Crystal; Space group; Case; Method; Calculated Eg [eV]; measured
HfSiO4; #65; -; vdW-DF-cx; 1.74; HfSiO4 (amorphous): band gap 6.0 eV
Hf2PtNiGe2; P-4m2; +2% biaxial strain in the (001) plane, other dimensions held; r2SCAN0; 1.32; -